DFT results

## SrNdCuSe2S (Cmcm)
DFT (r2SCAN) results
energy offset between the first and second valence bands: 0.00 eV

## A15 Cr₃Si
vdW-DF3-opt2 results
B_0: 257 GPa

## Al₂Fe₃Si₄ (Cmcm, no. 63), negative charge carriers (e⁻)
r²SCAN + spin-orbit coupling results
remark: The undoped crystal's own electrons and holes change the coefficient by 10 μV/K or more up to 10²¹ per cm³ at 300 K, up to 10²¹ at 600 K and up to 10²¹ at 900 K, and the second set's often at heavier doping and lower temperature too. Those values, of which some even have their sign reversed, hang on the overlap, and on giving electrons and holes the same relaxation time
thermopower S with 1e+18 carriers/cm³ at 300 K: 0 μV K⁻¹
thermopower S with 1e+19 carriers/cm³ at 300 K: 0 μV K⁻¹
thermopower S with 1e+20 carriers/cm³ at 300 K: 0 μV K⁻¹
thermopower S with 1e+21 carriers/cm³ at 300 K: 1 μV K⁻¹

## MnP-type ZrTe (Pnma)
DFT (r2SCAN) results
net magnetic moment μ: 0.0 μB per atom

## Cu₅IrZr₆ (Cmmm, no. 65)
DFT (r2SCAN) results
minimum Zr–Cu interatomic distance: 2.77 Å
minimum Zr–Ir interatomic distance: 2.82 Å

## orthorhombic RuAs₂(001) deposited on hexagonal SrTa₄O₁₁(101̄2)
r²SCAN+rVV10 results
minimum interfacial distance: 1.82 Å

## LiB₂N₂H₁₁ (P2₁/c, no. 14)
hybrid DFT (HSE06) results
calculated band gap: 6.4 eV

## CdI2-type VI₂, evaluated at temperature T = 600 K
r²SCAN+U+rVV10 results
lattice thermal conductivity: 3.5 W/m-K
isotopically pure lattice thermal conductivity: 3.5 W/m-K
polycrystalline lattice thermal conductivity (100 nm grain size): 2.8 W/m-K
lattice component of thermal diffusivity: 2.8 mm²/s
isochoric heat capacity per unit volume: 1.26 MJ/(m³ K)
heat-capacity-weighted anharmonic phonon linewidth as a percentage of frequency: 2.5